We ran DFT (r2SCAN) on Cu<sub>3</sub>AlO<sub>6</sub> [P2/m] (remark: the magnetic order is undecided) and found that its net moment per formula unit is 0.48 μB.
When Zn<sub>3</sub>VO<sub>5</sub> [Pmn2<sub>1</sub>] is calculated with r²SCAN+U (remark: the magnetic order is undecided), the net moment per formula unit is 0.00 μB.
We ran r²SCAN+rVV10 on Sn16(AsF3)(BF4)7F25 [Cm] and found that its net moment per formula unit is 0.00 μB.
When PuGeO<sub>4</sub> [I4<sub>1</sub>/a] is calculated with r²SCAN+U, the net moment per formula unit is 0.00 μB.
When CsAsSe<sub>3</sub> [P2<sub>1</sub>] is calculated with DFT (r2SCAN), the net moment per formula unit is 0.00 μB.
We ran r²SCAN+rVV10 on Zn<sub>2</sub>TeS [I-42d] and found that its net moment per formula unit is 0.00 μB.
When La<sub>10</sub>Ge<sub>3</sub>Te<sub>3</sub> [P-62m] is calculated with DFT (r2SCAN), the net moment per formula unit is 3.17 μB.
When LaNiO<sub>2</sub> [P4/mmm] is calculated with DFT (PBEsol), the net moment per formula unit is 0.00 μB.
We ran vdW-DF2 on MnCoNi4 [Pmm2] (remark: another spin order may be lower) and found that its net moment per formula unit is 7.13 μB.
We ran DFT (r2SCAN) on Hf3Tc4Zn [P4/mmm] and found that its net moment per formula unit is 0.00 μB.
When BaCu2F6 [I422] is calculated with hybrid DFT (HSE06), the net moment per formula unit is 0.00 μB.
When Hf3CoRh2As3 [P3m1] is calculated with DFT (r2SCAN), the net moment per formula unit is 0.00 μB.
We ran DFT (r2SCAN) on Mn<sub>2</sub>AuGe<sub>2</sub> [Pmma] and found that its net moment per formula unit is 3.13 μB.
We ran r²SCAN+rVV10 on TlCuSe2 [I-42d] and found that its net moment per formula unit is 0.00 μB.
We ran DFT (r2SCAN) on CoNiCu [P3m1] (remark: other calculations of this phase find no net moment) and found that its net moment per formula unit is 2.46 μB.
When MgCr<sub>2</sub>O<sub>2</sub>(PO<sub>4</sub>)<sub>2</sub> [P1] is calculated with r²SCAN+U, the net moment per formula unit is 4.00 μB.